At the r²SCAN level, CuHg2GaSe3S [Cm] shows a volume of the conventional unit cell of 394.1 Å³ and a number of formula units Z of 2.
According to PET-OMat-S (machine-learned potential), Sr2AlNbO6 (strontium aluminum niobate) [P4/mmm, No. 123] has a volume of the conventional unit cell of 124.6 Å³, a number of formula units Z of 1 and a volume per atom of 12.46 Å³.
According to MACE-MPA-0 (machine-learned potential), Ba3In2O6 [I4/mmm, No. 139] has a volume of the conventional unit cell (Z = 2) of 398.3 Å³ and a volume per atom of 18.11 Å³.
According to PET-MAD-S 1.6 (machine-learned potential), Ta2O5 (tantalum pentoxide) [Cmmm, No. 65] has a volume of the conventional unit cell of 193.0 Å³ and a number of atoms in the cell of 14.
According to r²SCAN+D4, Zr2InC MAX phase [P63/mmc] has a volume of the conventional unit cell of 146.4 Å³, a number of formula units Z of 2 and a volume per atom of 18.30 Å³.
According to PBEsol, GeS2 (germanium disulfide) [Pnnm, No. 58] has a volume of the conventional unit cell (Z = 2) of 123.1 Å³.
According to MS0, Al3GaSb2Bi2 [Fmm2] has a volume of the conventional unit cell of 984.7 Å³ and a number of atoms in the cell of 32.
At the PBEsol level, Fe9Se7S [F-43m] (remark: doubtful) shows a volume of the conventional unit cell (Z = 4) of 1071 Å³.
According to PET-OMAD-S (machine-learned potential), In5Ga2P7 [I-4m2, No. 119] has a volume of the conventional unit cell of 667.2 Å³ and a number of atoms in the cell of 28.
According to optB86b-vdW, ThH2Br2 [Cmcm] has a volume of the conventional unit cell of 450.0 Å³, a number of formula units Z of 4 and a volume per atom of 22.50 Å³.
According to PBEsol, Rb6Tl3AsP2 [C2, No. 5] has a volume of the conventional unit cell of 900.9 Å³, a number of atoms in the cell of 24 and a volume per atom of 37.54 Å³.
At the r²SCAN level, GaF3 (gallium fluoride) [R-3c, No. 167] shows a volume of the conventional unit cell (hexagonal axes, 24 atoms) of 276.7 Å³.
At the PBEsol level, Ir3Te2 [R32] shows a volume of the conventional unit cell (hexagonal axes, Z = 3) of 295.5 Å³.
According to LDA, TaMo3SeTe7 [P3m1] has a volume of the conventional unit cell of 285.2 Å³ and a number of atoms in the cell of 12.
According to PBE, rock-salt CsH [Fm-3m] has a volume of the conventional unit cell (8 atoms) of 266.7 Å³.
According to PBEsol, Y5Se4 [I4/m] has a volume of the conventional unit cell of 445.3 Å³ and a number of formula units Z of 2.
According to PET-MAD-S 1.6 (machine-learned potential), TaPd5Zn4 [P4/mmm, No. 123] has a volume of the conventional unit cell of 143.8 Å³ and a number of formula units Z of 1.
At the MACE-MPA-0+D3(BJ) (machine-learned potential) level, HfSnO4 [P21212, No. 18] shows a volume of the conventional unit cell (12 atoms) of 145.9 Å³ and a volume per atom of 12.16 Å³.
At the HSE06+D3 level, chalcopyrite-type copper indium telluride shows a volume of the conventional unit cell of 463.5 Å³ and a number of formula units Z of 4.
At the HSE06 level, Sr4LaZn [P4/mmm, No. 123] shows a volume of the conventional unit cell (Z = 1) of 267.0 Å³ and a volume per atom of 44.50 Å³.
At the PET-OMAD-S (machine-learned potential) level, cubic potassium tantalate shows a volume of the conventional unit cell of 63.29 Å³, a number of atoms in the cell of 5 and a volume per atom of 12.66 Å³.
At the PBE0 level, TiSnO4 [I-4m2, No. 119] shows a volume of the conventional unit cell (12 atoms) of 150.1 Å³ and a volume per atom of 12.50 Å³.
At the r²SCAN level, Zr2Pd4GaAl [P-3m1, No. 164] shows a volume of the conventional unit cell of 136.5 Å³, a number of atoms in the cell of 8 and a volume per atom of 17.06 Å³.
According to r²SCAN, Rb2K3Re5O20 [I-4] has a volume of the conventional unit cell (120 atoms) of 2122 Å³.
At the r²SCAN level, Ta2MnCo9 [P4/mmm] shows a volume of the conventional unit cell of 142.4 Å³, a number of atoms in the cell of 12 and a volume per atom of 11.87 Å³.
According to r²SCAN, BaRu3O12 [R3c, No. 161] has a volume of the conventional unit cell (hexagonal axes, Z = 6) of 2127 Å³.
According to HSE06, Rb3AsTeSeS2 [Pnma, No. 62] has a volume of the conventional unit cell (32 atoms) of 1225 Å³.
According to r²SCAN, SrNiRh [Imma, No. 74] has a volume of the conventional unit cell of 213.4 Å³, a number of atoms in the cell of 12 and a volume per atom of 17.78 Å³.
At the r²SCAN+rVV10 level, ScTl3C3 [P63/mmc, No. 194] shows a volume of the conventional unit cell of 235.1 Å³ and a number of atoms in the cell of 14.
At the r²SCAN+rVV10 level, laitakarite (Bi4Se2S) shows a volume of the conventional unit cell (hexagonal axes, Z = 3) of 628.4 Å³.
At the PET-OMAD-S (machine-learned potential) level, CdHgTe2 [Cm, No. 8] shows a volume of the conventional unit cell of 551.1 Å³ and a number of formula units Z of 4.
At the PBEsol level, GeSc2SeTe3 [Imm2] shows a volume of the conventional unit cell (14 atoms) of 373.7 Å³ and a volume per atom of 26.70 Å³.